MgGa2SnAs4 (I-42m) | r2SCAN+rVV10 | pressure coefficient dω/dp of the highest optical phonon 8.2 cm-1/GPa | Grüneisen constant of the highest-frequency vibration 1.58 | lowest Grüneisen parameter among modes from 50 cm-1 upward -1.8 | K 64 GPa
Zr5C4N (R-3m) | r²SCAN | pressure coefficient dω/dp of the highest optical phonon 3.2 cm-1/GPa | Grüneisen constant of the highest-frequency vibration 1.13 | lowest Grüneisen parameter among modes from 50 cm-1 upward 1.13 | K 235 GPa
Mg4AgZn (I422) | r²SCAN | pressure coefficient dω/dp of the highest optical phonon 8.1 cm-1/GPa | Grüneisen constant of the highest-frequency vibration 1.76 | lowest Grüneisen parameter among modes from 50 cm-1 upward 1.2 | K 54 GPa
TbIr2B2 (Fddd) | r²SCAN | pressure coefficient dω/dp of the highest optical phonon 6.1 cm-1/GPa | Grüneisen constant of the highest-frequency vibration 1.53 | lowest Grüneisen parameter among modes from 50 cm-1 upward 0.06 | K 209 GPa
wurtzite ZnSe (P63mc) | r²SCAN | pressure coefficient dω/dp of the highest optical phonon 5.8 cm-1/GPa | Grüneisen constant of the highest-frequency vibration 1.75 | lowest Grüneisen parameter among modes from 50 cm-1 upward -1.4 | K 65 GPa; vs measured: ZnSe (zincblende, F-43m): bulk modulus = 62 GPa (ultrasonic)
MgHf2O5 (Cmcm) | r²SCAN | pressure coefficient dω/dp of the highest optical phonon 5.0 cm-1/GPa | Grüneisen constant of the highest-frequency vibration 1.07 | lowest Grüneisen parameter among modes from 50 cm-1 upward -3.5 | K 160 GPa
SrV4O9 (P4/n) | r2SCAN+U | pressure coefficient dω/dp of the highest optical phonon -2.1 cm-1/GPa | Grüneisen constant of the highest-frequency vibration -0.07 | lowest Grüneisen parameter among modes from 50 cm-1 upward -0.1 | K 36 GPa
Sr2Si5N8 (Pmn21) | r²SCAN | pressure coefficient dω/dp of the highest optical phonon 5.8 cm-1/GPa | Grüneisen constant of the highest-frequency vibration 0.84 | lowest Grüneisen parameter among modes from 50 cm-1 upward -0.17 | K 169 GPa
Hf2(CN2)N2 (P-3m1) | r²SCAN | pressure coefficient dω/dp of the highest optical phonon 5.9 cm-1/GPa | Grüneisen constant of the highest-frequency vibration 0.50 | lowest Grüneisen parameter among modes from 50 cm-1 upward -0.25 | K 179 GPa
CaCu5-type NdPt5 | r²SCAN | pressure coefficient dω/dp of the highest optical phonon 2.8 cm-1/GPa | Grüneisen constant of the highest-frequency vibration 2.50 | lowest Grüneisen parameter among modes from 50 cm-1 upward 2.2 | K 199 GPa
Ta5AuS (F-43m) | r²SCAN | pressure coefficient dω/dp of the highest optical phonon 4.6 cm-1/GPa | Grüneisen constant of the highest-frequency vibration 2.69 | lowest Grüneisen parameter among modes from 50 cm-1 upward 0.6 | K 200 GPa